formula, space group, system, theory, remark, result
Co₃NiAl₄, "P4/mmm, tetragonal", -, PBEsol+DMFT, -, largest lasting moment of a d shell in the paramagnet 0.230 μB; largest instantaneous moment of a d shell 1.326 μB
Ag₉Al₂Sn, "P4/mmm, tetragonal", "Ni_Al center, 1/4 substitution", PBEsol+DMFT, -, largest lasting moment of a d shell in the paramagnet 0.587 μB; largest instantaneous moment of a d shell 1.016 μB
PtNi₃, "R3̄m, rhombohedral", +1.5% [11̄00]/[0001] shear strain, PBEsol+DMFT, -, largest lasting moment of a d shell in the paramagnet 0.431 μB; largest instantaneous moment of a d shell 1.058 μB; mass enhancement of the quasiparticles 2.528
Mg₂TiGa, "P4/mmm, tetragonal", "neutral Xeᵢ center, supercell of 32 atoms", PBEsol+DMFT, -, largest lasting moment of a d shell in the paramagnet 0.598 μB; largest instantaneous moment of a d shell 1.879 μB
ScPdIn₂, "Cmcm, orthorhombic", -, PBEsol+DMFT, -, largest lasting moment of a d shell in the paramagnet 0.015 μB; largest instantaneous moment of a d shell 0.709 μB; mass enhancement of the quasiparticles 1.003
MnFe₃PtNi, "Pmm2, orthorhombic", at 2.5 GPa, PBEsol+DMFT, -, largest lasting moment of a d shell in the paramagnet 1.993 μB; largest instantaneous moment of a d shell 2.529 μB
SrPdNiGa₅, "Imm2, orthorhombic", -, PBEsol+DMFT, -, largest lasting moment of a d shell in the paramagnet 0.021 μB; largest instantaneous moment of a d shell 0.963 μB; mass enhancement of the quasiparticles 1.048
CoPtNi₃Al₅, "I4/mmm, tetragonal", -, PBEsol+DMFT, -, largest lasting moment of a d shell in the paramagnet 0.375 μB; largest instantaneous moment of a d shell 1.354 μB; mass enhancement of the quasiparticles 1.335
L12 NbRu₃, -, "under uniaxial strain of +2.4% in the [110] direction, other dimensions fixed", PBEsol+DMFT, -, largest lasting moment of a d shell in the paramagnet 0.176 μB; largest instantaneous moment of a d shell 1.706 μB; mass enhancement of the quasiparticles 1.227
VNbCN, "P4/nmm, tetragonal", -, PBEsol+DMFT, -, largest lasting moment of a d shell in the paramagnet 0.200 μB; largest instantaneous moment of a d shell 1.775 μB; mass enhancement of the quasiparticles 1.213
(010) MgCoAs surface, "Pnma, orthorhombic", 3.9 Å thick film, PBEsol+DMFT, -, largest lasting moment of a d shell in the paramagnet 0.320 μB; largest instantaneous moment of a d shell 1.382 μB; mass enhancement of the quasiparticles 1.471
MnPd4Ag, P-1, on the lattice of MnPd4Cu, PBEsol+DMFT, -, largest lasting moment of a d shell in the paramagnet 3.997 μB; largest instantaneous moment of a d shell 4.084 μB
ε-elemental iron, -, -, PBEsol+DMFT, -, largest lasting moment of a d shell in the paramagnet 0.313 μB; largest instantaneous moment of a d shell 1.855 μB; mass enhancement of the quasiparticles 1.546
NbS (niobium(II) sulfide), "P6̄m2, hexagonal", "under uniaxial strain of +1.5% in the [11̄00] direction, other dimensions fixed", PBEsol+DMFT, -, largest lasting moment of a d shell in the paramagnet 0.135 μB; largest instantaneous moment of a d shell 1.721 μB; mass enhancement of the quasiparticles 1.124
Mn₂CoAl, "F4̄3m, cubic", under biaxial strain of -0.75% in the (110) plane, PBEsol+DMFT, -, largest lasting moment of a d shell in the paramagnet 3.075 μB; largest instantaneous moment of a d shell 3.354 μB
ZnCuAl4O8, F-43m, -, PBEsol+DMFT, -, largest lasting moment of a d shell in the paramagnet 0.947 μB; largest instantaneous moment of a d shell 0.975 μB
chalcopyrite CdSiAs2, I-42d, "Ni substituting for Cd, 1 in 8", PBEsol+DMFT, -, largest lasting moment of a d shell in the paramagnet 0.558 μB; largest instantaneous moment of a d shell 1.036 μB
Rh₅Pt₄, "I4/mmm, tetragonal", -, PBEsol+DMFT, -, largest lasting moment of a d shell in the paramagnet 0.204 μB; largest instantaneous moment of a d shell 1.315 μB; mass enhancement of the quasiparticles 1.182
V₄InGeN₂, "P6̄m2, hexagonal", -, PBEsol+DMFT, -, largest lasting moment of a d shell in the paramagnet 0.314 μB; largest instantaneous moment of a d shell 1.873 μB; mass enhancement of the quasiparticles 1.340
CuAs2O6, P-1, -1.6% uniaxial strain along [010], PBEsol+DMFT, -, largest lasting moment of a d shell in the paramagnet 0.842 μB; largest instantaneous moment of a d shell 0.933 μB
Ti₂WIn, "P4/mmm, tetragonal", -, PBEsol+DMFT, -, largest lasting moment of a d shell in the paramagnet 0.092 μB; largest instantaneous moment of a d shell 1.613 μB; mass enhancement of the quasiparticles 1.112
γ-Si3N4, Fd-3m, "Rh substituting for Si (4-fold site), 4.17% Rh", PBEsol+DMFT, -, largest lasting moment of a d shell in the paramagnet 0.640 μB; largest instantaneous moment of a d shell 1.408 μB
Mo₃VSe₄Te₄, "Pm, monoclinic", uniaxially strained by -3% along [010], PBEsol+DMFT, -, largest lasting moment of a d shell in the paramagnet 0.482 μB; largest instantaneous moment of a d shell 1.917 μB; mass enhancement of the quasiparticles 1.311
V2AlC, R-3m, -, PBEsol+DMFT, -, largest lasting moment of a d shell in the paramagnet 0.232 μB; largest instantaneous moment of a d shell 1.804 μB; mass enhancement of the quasiparticles 1.253
NbCo₇, "Fm3̄m, cubic", -, PBEsol+DMFT, -, largest lasting moment of a d shell in the paramagnet 0.656 μB; largest instantaneous moment of a d shell 1.728 μB; mass enhancement of the quasiparticles 1.825
TiMn2S6, C2/m, -, PBEsol+DMFT, -, largest lasting moment of a d shell in the paramagnet 3.134 μB; largest instantaneous moment of a d shell 3.374 μB
NbW₂Al₅, "P4/mmm, tetragonal", -, PBEsol+DMFT, -, largest lasting moment of a d shell in the paramagnet 0.160 μB; largest instantaneous moment of a d shell 1.694 μB; mass enhancement of the quasiparticles 1.037
RuTi, "R3̄m, rhombohedral", -, PBEsol+DMFT, -, largest lasting moment of a d shell in the paramagnet 0.016 μB; largest instantaneous moment of a d shell 1.555 μB; mass enhancement of the quasiparticles 1.116
TaFeSi, Pnma, "(100) surface, 6.1 Å film", PBEsol+DMFT, doubtful: the result may owe much to the strain of another method's geometry, largest lasting moment of a d shell in the paramagnet 1.448 μB; largest instantaneous moment of a d shell 2.175 μB; mass enhancement of the quasiparticles 1.992
ZrTi₅Ga₂N₂, "Amm2, orthorhombic", -, PBEsol+DMFT, -, largest lasting moment of a d shell in the paramagnet 0.136 μB; largest instantaneous moment of a d shell 1.582 μB; mass enhancement of the quasiparticles 1.179
kotulskite (palladium monotelluride), "P6₃/mmc, hexagonal", -, PBEsol+DMFT, -, largest lasting moment of a d shell in the paramagnet 0.029 μB; largest instantaneous moment of a d shell 0.746 μB; mass enhancement of the quasiparticles 1.031
Ta₂RhAuCo₂Cd₂, "P4̄m2, tetragonal", 2/2 superlattice, PBEsol+DMFT, -, largest lasting moment of a d shell in the paramagnet 0.802 μB; largest instantaneous moment of a d shell 1.544 μB; mass enhancement of the quasiparticles 1.907